Compound & Space group & Case & Method & Remark & Result \\
\hline
Mn₂Sn₃O₈ & C2/m & - & r2SCAN & - & volumetric mass density 5.87 g/cm^3; signed distance to the hull of all other phases (positive above) 84 meV per atom; cohesive energy Ec 4.81 eV per atom \\
ordered Sr₀.₅Ca₀.₅Rh₂Sn₂ & Cmmm & - & PBEsol & - & average volume per atom 22 Å³ per atom \\
a-Te₀.₆₇Si₀.₃₃ & - & - & r²SCAN with HSE06's shift & a learned potential made the glass; this method failed a lab check: Tauc gap, between like materials & theoretical Tauc gap 1.297 eV \\
CoAuO₂ & P6₃/mmc & at T = 300 K & r²SCAN+U & - & κL,a 87 W/m·K; b-axis lattice thermal conductivity 87 W/m·K; LTC along the c-axis 45 W/m·K \\